## CsAcW2O7 (#123)
r2SCAN+U results
hole mass (in the ab plane): 1.4 m_e

## Sr3ZnSn3 (#44)
r2SCAN meta-GGA results
density: 5.00 g/cm³
energy above competing phases: 34 meV/atom
cohesive energy: 3.04 eV/atom
states at Fermi level: 0.28 per eV per atom

## InAlP2 (#122)
DFT (PBEsol) results
volume: 22.7 Å³ per atom

## CoSeO4·H2O (C2/c), at 300 K
r2SCAN+U results
isochoric heat capacity: 2.42 MJ/(m³ K)